r2SCAN gives Mn2 Pd3 Pt4 in C2/m, monoclinic a unit-cell volume (Z = 2) of 269.3 Å³.

PET-OMat-S (machine-learned potential) gives TaCoRu in Imma a unit-cell volume of 169.5 Å³ and a number of formula units Z of 4.

r2SCAN predicts that Ag2 Sc1 Sn1 in P3m1, trigonal has a unit-cell volume (80 atoms) of 1638 Å³.

r2SCAN+rVV10 predicts that KBa2AsO in P4/mmm has a unit-cell volume (Z = 1) of 141.3 Å³.

PBEsol predicts that Al1 Ga2 N3 Zr6 in C2/m, monoclinic has a unit-cell volume (24 atoms) of 380.3 Å³.

MACE-MPA-0+D3(BJ) (machine-learned potential) gives Mg2CdSn5O8 in Pm a unit-cell volume (16 atoms) of 273.6 Å³.

r2SCAN+rVV10 predicts that Ag1 Te2 Tm1 in P-3m1, trigonal has a unit-cell volume (Z = 1) of 111.4 Å³ and a volume per atom of 27.85 Å³.

EAM (force field) gives AgAl in Pm-3m a unit-cell volume of 35.79 Å³, a number of atoms in the cell of 2 and a volume per atom of 17.90 Å³.

PET-OMat-S (machine-learned potential) predicts that ScIn2Al3N6 in P31m has a unit-cell volume (Z = 1) of 156.3 Å³ and a volume per atom of 13.02 Å³.

PBEsol predicts that Cs1 Mn1 O2 in Fd-3m, cubic has a unit-cell volume (32 atoms) of 615.6 Å³.

SevenNet-0 (machine-learned potential) predicts that Pb2ScTaO6 in Amm2 has a unit-cell volume of 284.9 Å³, a number of formula units Z of 2 and a volume per atom of 14.25 Å³.

WC predicts that Ga2 Ti1 Zn1 in P4/mmm, tetragonal has a unit-cell volume of 58.85 Å³ and a number of formula units Z of 1.

r2SCAN+rVV10 predicts that In10 Mg1 Se16 in P-4m2, tetragonal has a unit-cell volume of 715.0 Å³ and a number of formula units Z of 1.

SevenNet-l3i5 (machine-learned potential) predicts that Ag1 Al3 Ti2 in P2/m, monoclinic has a unit-cell volume (6 atoms) of 98.68 Å³ and a volume per atom of 16.45 Å³.

r2SCAN gives NaAlGeO4 in I-4 a unit-cell volume of 195.2 Å³ and a number of formula units Z of 2.

PBEsol predicts that Ag1 Zn1 Zr1 in P-6m2, hexagonal has a unit-cell volume of 51.62 Å³ and a number of formula units Z of 1.

r2SCAN predicts that Al1 Co1 O8 V2 in P2, monoclinic has a unit-cell volume of 108.4 Å³ and a number of formula units Z of 1.

HSE06+D3 predicts that Au4Sb4P8IF47 in P1 has a unit-cell volume (64 atoms) of 1077 Å³.

HSE06+D3 predicts that As2 Mo1 Se1 in P-1, triclinic has a unit-cell volume (16 atoms) of 315.2 Å³.

PBE predicts that W has a unit-cell volume (2 atoms) of 32.24 Å³.

WC predicts that Mg1 Mo1 O4 in P4/nbm, tetragonal has a unit-cell volume (12 atoms) of 128.5 Å³ and a volume per atom of 10.71 Å³.

r2SCAN gives Au1 Hf1 Na1 O3 in P-1, triclinic a unit-cell volume of 353.3 Å³ and a number of formula units Z of 4.

MACE-MPA-0 (machine-learned potential) gives Au1 Ni1 Sn1 in I4/mmm, tetragonal a unit-cell volume (Z = 4) of 213.6 Å³.

MACE-MPA-0 (machine-learned potential) gives Ag1 Au1 Ti2 in Pmm2, orthorhombic a unit-cell volume (Z = 1) of 68.26 Å³ and a volume per atom of 17.07 Å³.

HSE06+D3 gives Cu1 Hg1 I1 Se1 in Pmma, orthorhombic a unit-cell volume of 430.4 Å³ and a number of formula units Z of 4.

r2SCAN+U predicts that Ni1 O4 Sb2 in P42/mbc, tetragonal has a unit-cell volume of 423.4 Å³, a number of atoms in the cell of 28 and a volume per atom of 15.12 Å³.

r2SCAN+rVV10 gives HgGaTeSeBr in Cm a unit-cell volume (10 atoms) of 305.1 Å³ and a volume per atom of 30.51 Å³.

PET-MAD-S 1.6 (machine-learned potential) gives Ba1 Mo3 Se3 in P63/m, hexagonal a unit-cell volume (14 atoms) of 321.0 Å³ and a volume per atom of 22.93 Å³.

PBEsol predicts that C4 Si3 Zr1 in R3m, rhombohedral has a unit-cell volume (hexagonal axes, 24 atoms) of 280.7 Å³.

r2SCAN+D3(BJ) gives Ti2Sn3S10 in P-3m1 a unit-cell volume (Z = 1) of 322.9 Å³ and a volume per atom of 21.53 Å³.

PBEsol gives C1 Hf1 Mo1 N1 in P4/mmm, tetragonal a unit-cell volume of 43.64 Å³, a number of formula units Z of 1 and a volume per atom of 10.91 Å³.

r2SCAN+rVV10 gives As5 Ga4 In1 in Imm2, orthorhombic a unit-cell volume of 470.8 Å³ and a number of formula units Z of 2.